HNTi (space group F-43m, no. 216) | HSE06 | lowest zone-centre optic mode frequency (negative when imaginary) 86.55 cm⁻¹
Cu2ZnSiTe2S2 (space group C2), holes | r²SCAN + spin-orbit coupling (remark: The undoped crystal's own electrons and holes change the coefficient by 10 μV/K or more up to 10¹⁸ per cm³ at 900 K, and the second set's often at heavier doping and lower temperature too. Those values hang on the gap, and on giving electrons and holes the same relaxation time. r2SCAN usually makes a gap too narrow. HSE06 gives these bands a gap of 1.66 eV) | Seebeck coefficient α for a doping density of 1e+18/cm³ at 300 K 490 μV/K | Seebeck coefficient α for a doping density of 1e+19/cm³ at 300 K 303 μV/K | Seebeck coefficient α for a doping density of 1e+20/cm³ at 300 K 167 μV/K | Seebeck coefficient α for a doping density of 1e+21/cm³ at 300 K 86 μV/K
Ba2NbO6Tb (space group I4/m, no. 87), positive charge carriers (holes) | HSE06 | Seebeck coefficient α for a doping density of 1e+18/cm³ at 900 K 872 μV/K | Seebeck coefficient α for a doping density of 1e+19/cm³ at 900 K 674 μV/K | Seebeck coefficient α for a doping density of 1e+20/cm³ at 900 K 476 μV/K | Seebeck coefficient α for a doping density of 1e+21/cm³ at 900 K 278 μV/K
CFN2Y (space group Cmcm, no. 63), temp. 600 K | r2SCAN | lattice thermal conductivity along the a axis within a single 100 nm grain 3.8 W/mK | κ_L along b in a single 100 nm grain 2.4 W/mK | κ_L along c in a single 100 nm grain 3.0 W/mK
Fe4MnNb2Zr (12-32) (space group R3m, no. 160) | r2SCAN | surface energy γ 2.4 J m⁻²
C5Si3 (space group Amm2, no. 38) | r2SCAN | heat of formation 0.8 eV/atom
BiInS (space group Pnma, no. 62) | r²SCAN+rVV10 | K/μ 1.76 | speed of sound (longitudinal) 2.84 km s⁻¹ | transverse speed of sound 1.62 km s⁻¹ | Debye sound velocity v_D 1.80 km s⁻¹ | Debye characteristic temperature 175 K | minimum lattice thermal conductivity 0.36 W/mK
Br6CaNp (space group C2/m, no. 12) | r²SCAN+rVV10 shifted to the HSE06 gap | long-wavelength refractive index 1.88 | high-frequency relative permittivity 3.55 | index of refraction at 589 nm 1.94 | long-wavelength birefringence 0.038 | birefringence Δn at 589 nm 0.044 | Abbe's number 19